According to r2SCAN+rVV10, tetragonal Ca₄YTe₅ (I4/mmm, No. 139) has a net moment of 0.00 μB/formula unit.

At the r2SCAN+U+rVV10 level, V2Br5Cl (Fdd2) shows a total magnetic moment of 0.00 μB/formula unit.

According to r2SCAN, monoclinic CuCl₄ (P2₁/c, No. 14) (remark: the magnetic order is undecided) has a total spin moment per formula unit of 1.0 μB.

At the HSE06+D3 level, tetragonal BaGeSb₂ (I4̄2d, No. 122) shows a magnetic moment of 0.00 μB per formula unit.

According to r2SCAN+U+rVV10, monoclinic HgCo₁₂Si₁₆O₄₁Cl₈ (Cm, No. 8) (remark: the magnetic order is undecided) has a net magnetic moment per f.u. of 36.00 μ_B.

At the r2SCAN level, orthorhombic ZrNbBe₂ (Amm2, No. 38) shows a total spin moment per formula unit of 0.00 μB.

According to HSE06, orthorhombic CdBe₃Te₄ (Pmn2₁, No. 31) has a total magnetic moment of 0.00 μB per formula unit.

At the r2SCAN level, tetragonal ScFeIn (I4mm, No. 107) (remark: another spin order may be lower) shows a total magnetic moment per formula unit of 1.63 μB.